{"compound": "AsS (arsenic monosulfide)", "space_group": "Cmc21", "system": "at 4.5 GPa", "method": "r²SCAN", "remark": "doubtful: it includes the strain energy of another functional's geometry", "H − H(C2/c) [meV per atom]": 225.1}